{"compound": "ordered CdSe0.5Te0.5", "space_group": "R-3m", "method": "BLYP", "unit cell volume (hexagonal axes) [Å³]": 338.2, "number of atoms in the cell": 12}
{"compound": "Pd7Pb", "space_group": "Fm-3m", "method": "PBEsol", "volume of the unit cell [Å³]": 494.8, "number of atoms in the cell": 32}
{"compound": "ω-Ti", "method": "PET-OMAD-S (machine-learned potential)", "unit cell volume (3 atoms) [Å³]": 49.36, "volume per atom [Å³]": 16.45}
{"compound": "KIr4Si4", "space_group": "P4/mmm", "method": "r²SCAN", "unit cell volume [Å³]": 138.4, "number of atoms in the cell": 9, "volume per atom [Å³]": 15.38}
{"compound": "H", "space_group": "I4/mmm", "method": "LDA", "unit cell volume [Å³]": 30.56, "number of atoms in the cell": 4, "volume per atom [Å³]": 7.641}
{"compound": "Fe2Li6CuAg", "space_group": "Cm", "method": "r²SCAN", "unit cell volume [Å³]": 298.1, "number of formula units Z": 2, "volume per atom [Å³]": 14.90}
{"compound": "NaNO2", "space_group": "Imm2", "method": "PBEsol", "unit cell volume [Å³]": 106.1, "number of atoms in the cell": 8, "volume per atom [Å³]": 13.26}
{"compound": "InAlTe3", "space_group": "Cc", "method": "r²SCAN", "unit cell volume [Å³]": 700.2, "number of formula units Z": 4, "volume per atom [Å³]": 35.01}
{"compound": "Ba2PdTeO6", "space_group": "I4/m", "method": "r²SCAN", "unit cell volume (Z = 2) [Å³]": 291.0}
{"compound": "Mg3TaIr4", "space_group": "P4/mmm", "method": "r²SCAN", "cell volume [Å³]": 119.9, "number of formula units Z": 1}
{"compound": "FeCo2In2Ga2", "space_group": "Fmmm", "method": "HISS", "remark": "doubtful", "unit-cell volume [Å³]": 482.8, "number of formula units Z": 4, "volume per atom [Å³]": 17.24}
{"compound": "Ga5As4Sb", "space_group": "Cm", "method": "PBEsol", "unit-cell volume [Å³]": 475.1, "number of formula units Z": 2}
{"compound": "HgZn7Te8", "space_group": "F-43m", "method": "r2SCAN+rVV10", "unit cell volume (64 atoms) [Å³]": 1853}
{"compound": "ZnPt2O5", "space_group": "Pmn2_1", "method": "HSE06", "unit cell volume (Z = 4) [Å³]": 346.2}
{"compound": "Co2PdNi4", "space_group": "I4mm", "method": "MACE-MPA-0 (machine-learned potential)", "unit cell volume (14 atoms) [Å³]": 163.4}
{"compound": "TiZn3", "space_group": "P4/mmm", "method": "vdW-DF3-opt2", "unit cell volume (Z = 1) [Å³]": 57.35}
{"compound": "NaAcNbN3", "space_group": "C2/c", "method": "r²SCAN", "volume of the conventional unit cell (Z = 4) [Å³]": 361.9, "volume per atom [Å³]": 15.08}
{"compound": "Sr3NiO4", "space_group": "Pm-3m", "method": "r²SCAN", "remark": "not the ground state", "conventional cell volume [Å³]": 123.5, "number of atoms in the cell": 8}
{"compound": "10H-ZnS", "space_group": "P63mc", "method": "Stillinger-Weber (force field)", "unit-cell volume [Å³]": 395.0, "number of formula units Z": 10}
{"compound": "Mg4SnSiO8", "space_group": "F-43m", "method": "SOGGA11", "unit cell volume [Å³]": 598.0, "number of formula units Z": 4, "volume per atom [Å³]": 10.68}
{"compound": "SnCuO2", "space_group": "P4mm", "method": "LDA", "remark": "doubtful: it relaxed to a cell whose proportions differ from the given one's by over 8%", "cell volume [Å³]": 54.58, "number of formula units Z": 1, "volume per atom [Å³]": 13.64}
{"compound": "monoclinic CrS", "method": "PBE", "volume of the unit cell [Å³]": 121.8, "number of atoms in the cell": 8, "volume per atom [Å³]": 15.22}
{"compound": "PtCoSi", "space_group": "P6_3/mmc", "method": "PBE", "unit-cell volume (6 atoms) [Å³]": 75.67}
{"compound": "Pd8Te", "space_group": "I4/mmm", "method": "r²SCAN", "cell volume V (18 atoms) [Å³]": 280.3, "volume per atom [Å³]": 15.57}